First-principles data

With r²SCAN, harmonic, we obtain for hexagonal dicalcium stannate (Ca2SnO4) [P-62m] a phonon DOS centroid (r2SCAN) of 324 1/cm, a zero-point energy (ZPE) calculated with r2SCAN of 60.3 meV/atom and a lattice vibrational entropy (r2SCAN, T = 298 K) of 140.7 J/(mol K). Experiment gives Ca2SnO4 (Pbam) a standard entropy of 128.3 J/(mol K) (298 K).
With PBEsol+DMFT, we obtain for orthorhombic Pd5SnAs2 [Immm] (fixed Ni5SnAs2 cell) a γ of 5.968 mJ/(mol K²).
With PBEsol+DMFT, we obtain for orthorhombic Sr2IrRhN2 [Pmmm] a γ of 6.474 mJ/(mol K²).
With r²SCAN, we obtain for orthorhombic TiIrGe [Ima2] an E_hull of 7 meV/atom, an energy of cohesion of 6.00 eV atom⁻¹, an electronic density of states at the Fermi level N(EF) of 0.67 per eV per atom, a bare Sommerfeld coefficient of 4.71 mJ/(mol K²), a mass density of 11.47 g/cm^3 and a formation energy with SOC of -0.758 eV atom⁻¹.
Calculations on K3Ag2CdBr9 [P-3m1] with r²SCAN+rVV10 yield an E_hull of 58 meV/atom, an energy of cohesion of 2.68 eV atom⁻¹, an electronic density of states at the Fermi level N(EF) of 0.21 per eV per atom, a bare Sommerfeld coefficient of 7.5 mJ/(mol K²) and a mass density of 4.20 g/cm^3.
Calculations on hexagonal Pd2ZrAl [P63/mmc] with r²SCAN yield an E_hull of 0.0 meV/atom, an energy of cohesion of 5.23 eV atom⁻¹, an electronic density of states at the Fermi level N(EF) of 0.68 per eV per atom, a bare Sommerfeld coefficient of 6.40 mJ/(mol K²) and a mass density of 8.05 g/cm^3.
Calculations on Nb6Mo [C2/m] with r²SCAN yield an E_hull of 5 meV/atom, an energy of cohesion of 6.36 eV atom⁻¹, an electronic density of states at the Fermi level N(EF) of 1.18 per eV per atom, a bare Sommerfeld coefficient of 19.53 mJ/(mol K²) and a mass density of 8.79 g/cm^3.
With PBEsol+DMFT, we obtain for orthorhombic Pt6Ni5Si [Cmmm] a γ of 85.15 mJ/(mol K²).
With r²SCAN+DMFT at 600 K with a fixed double counting, we obtain for orthorhombic LaNiGa [Pnma] (double counting: fixed, bands: r2scan, kelvin: 600) a magnetic-ion contribution to the states at the poorer edge of the DMFT gap (0 if there is no gap or a wide band sets it) of 0.00 % and an electronic heat capacity coefficient by DMFT of 5.1 mJ/(mol K²).
Calculations on tetragonal LaAcO2Te [I4mm] with r²SCAN yield a heat capacity at 50 K and constant volume of 41.0 J/(mol K), a heat capacity at 100 K and constant volume of 71.0 J/(mol K), a heat capacity at 200 K and constant volume of 100.5 J/(mol K), a heat capacity at 298 K and constant volume of 112.0 J/(mol K), a heat capacity at 600 K and constant volume of 121.0 J/(mol K) and a heat capacity at 1000 K and constant volume of 123.5 J/(mol K).
Calculations on BaLaGaO4 [P212121] with r²SCAN yield a heat capacity at 50 K and constant volume of 35.7 J/(mol K), a heat capacity at 100 K and constant volume of 79.1 J/(mol K), a heat capacity at 200 K and constant volume of 124.6 J/(mol K), a heat capacity at 298 K and constant volume of 145.6 J/(mol K), a heat capacity at 600 K and constant volume of 165.9 J/(mol K) and a heat capacity at 1000 K and constant volume of 171.5 J/(mol K).
With PBEsol, we obtain for tetragonal PbSi4C5 [I-4] a softest optical mode frequency at q = 0 (negative if unstable) of 183.9 1/cm, an average high-frequency dielectric constant of 8.633, an average linear CTE at 300 K of 2.909 ×10⁻⁶ K⁻¹, a mode-averaged Grüneisen parameter at T = 300 K of 0.784, a Cp(300 K) of 150.3 J/(mol K) and an absolute entropy at 298.15 K of 117.0 J/(mol K).
With r²SCAN, we obtain for orthorhombic CaNiAl4 [Cmcm] an E_hull of 25 meV/atom, an energy of cohesion of 3.95 eV atom⁻¹, an electronic density of states at the Fermi level N(EF) of 0.30 per eV per atom, a bare Sommerfeld coefficient of 4.20 mJ/(mol K²) and a mass density of 3.28 g/cm^3.
With PBEsol+DMFT, we obtain for hexagonal Co2Ni2InSb(11-20) [P-6m2] (8.5-Å-thick slab) (remark: not the ground state) a γ of 66.30 mJ/(mol K²).
Calculations on monoclinic Ca2Ni3Ga2 [C2/m] with r²SCAN yield an E_hull of 83 meV/atom, an energy of cohesion of 3.74 eV atom⁻¹, an electronic density of states at the Fermi level N(EF) of 0.53 per eV per atom, a bare Sommerfeld coefficient of 8.82 mJ/(mol K²) and a mass density of 5.24 g/cm^3.
With PET-OMAD-S (machine-learned potential), we obtain for orthorhombic TiSi3O8 [Pmmm] a softest optical mode frequency at q = 0 (negative if unstable) of 150.9 1/cm, an average linear CTE at 300 K of 5.042 ×10⁻⁶ K⁻¹, a mode-averaged Grüneisen parameter at T = 300 K of 1.296, a Cp(300 K) of 188.5 J/(mol K) and an absolute entropy at 298.15 K of 129.7 J/(mol K).